Simulation summary

According to r2SCAN+U, CoFe₃V₂O₁₀ (P2₁/c, No. 14) has a unit cell volume (32 atoms) of 391.4 Å³.
At the r2SCAN+rVV10 level, NaCdBr₃ (R3̄, No. 148) shows a unit cell volume (hexagonal axes, Z = 6) of 852.9 Å³.
At the PBE+D3(BJ) level, MoTe₂ (P2₁/m, No. 11) shows a unit cell volume of 290.9 Å³, a number of formula units Z of 4 and a volume per atom of 24.24 Å³.
At the r2SCAN level, SrCaBN₂Cl (Pnma, No. 62) shows a unit cell volume (24 atoms) of 408.5 Å³ and a volume per atom of 17.02 Å³.
At the MS-B86bl level, CoRuAs (F4̄3m, No. 216) shows a unit cell volume (Z = 4) of 169.3 Å³ and a volume per atom of 14.11 Å³.
According to SevenNet-0+D3(BJ) (machine-learned potential), Cs₂MgZnAg₂S₄ (C222, No. 21) has a unit cell volume of 517.5 Å³ and a number of formula units Z of 2.
At the r2SCAN+rVV10 level, C₆H₆N₂O₂ (P2₁/c, No. 14) shows a unit cell volume of 285.4 Å³ and a number of atoms in the cell of 32.
At the HSE06 level, Au₂AgPd₂Sn (P4̄m2, No. 115) shows a unit cell volume (6 atoms) of 120.9 Å³.